Computed values

orthorhombic Ni2PdSc6Zn3 [Cmmm, orthorhombic]
functional: DFT (PBEsol)
K_0: 99 GPa